GGA-PBEsol run on Tl3TaSe4 (space group I-43m) finished: lowest optical phonon frequency at Γ (imaginary shown as negative) = 25.56 cm⁻¹
r2SCAN+rVV10 run on chalcopyrite AgGaTe2 finished: (s11 + s12) at T = 0 K = 21.0 1/TPa, S13 at 0 K = -14.6 1/TPa, S33 at 0 K = 36.9 1/TPa
r2SCAN+rVV10 shifted to the HSE06 gap run on Rb4Al2S5 (space group Pna21) finished: RI at 589 nm (along a) = 1.94, RI at 589 nm (along b) = 1.93, real part of the refractive index for E ∥ c at 589 nm = 1.96
r2SCAN + spin-orbit coupling run on BaScS2F (space group P4/mmm), electron carriers finished: thermopower S with 1e+18 carriers/cm³ at 600 K = -525 μV/K, thermopower S with 1e+19 carriers/cm³ at 600 K = -329 μV/K, thermopower S with 1e+20 carriers/cm³ at 600 K = -152 μV/K, thermopower S with 1e+21 carriers/cm³ at 600 K = -46 μV/K
r²SCAN run on chernovite (YAsO4) finished: calculated Eg = 4.87 eV
r²SCAN run on Sr3MoN4 (space group Pmn2_1) finished: average net Bader charge per Sr atom = 1.48 e, average net Bader charge per Mo atom = 2.16 e, average net Bader charge per N atom = -1.65 e
PBEsol+DMFT run on Fe5Ni7 (space group C2/m) finished: largest screened d-shell local moment in the paramagnetic phase = 2.172 μB, instantaneous d-shell moment (maximum over sites) = 2.542 μB
r2SCAN+U+rVV10 run on Cs2HgCoCl6 (space group Fm-3m) finished: ΔE_hull = 19 meV/atom, crystallographic density Dx = 4.57 g/cm³, E_form (SOC) = -1.502 eV atom⁻¹
r²SCAN run on PaCoP (space group P-3m1) finished: ρλ product along the least favorable axis = 34.6 ×10⁻¹⁶ Ω m²
r²SCAN run on MgAg6Ga4 (space group P-6m2) finished: width of the hyperbolic region = 0.00 eV, average interband ε₂ between 800 and 2500 nm = 43
r²SCAN run on Sr2Cu2ZnO2S2 (space group I4/mmm) finished: highest infrared-active longitudinal optical mode frequency = 566 cm⁻¹
r2SCAN+U run on Co3Sb4O6F6 (space group R3) finished: number of electrons in occupied 2p states per O atom = 5.1, mean energy of the filled oxygen 2p states measured from the valence band edge = -3.57 eV, number of electrons in occupied 2p states per F atom = 5.7, mean energy of the filled fluorine 2p states measured from the valence band edge = -3.60 eV
r2SCAN with HSE06 band edges run on BaIn2O4 (space group P2_1/m), N atom occupying an O lattice site (N(O)), at (0.15, 0.25, 0.07), Wyckoff 2e, for the growth condition that minimizes the defect's E_f (remark: further charges may be stable) finished: formation energy (EF = Eg/2) = 2.92 eV
r²SCAN run on LiCoUS3 (space group P21/m) finished: modulus of the Co atomic spin moment with SO coupling = 1.94 μB, modulus of the U atomic spin moment with SO coupling = 1.83 μB
r2SCAN+rVV10 run on Cs3La2CeS6 (space group C2/m) finished: ΔE_hull = 2 meV/atom, energy of cohesion = 4.97 eV atom⁻¹, crystallographic density Dx = 4.36 g/cm³
r²SCAN run on MgGe(BO3)2 (space group R-3) finished: root-mean-square displacement of Mg along one axis at 0 K = 0.050 Å, root-mean-square displacement of Ge along one axis at 0 K = 0.032 Å, root-mean-square displacement of B along one axis at 0 K = 0.049 Å, root-mean-square displacement of O along one axis at 0 K = 0.050 Å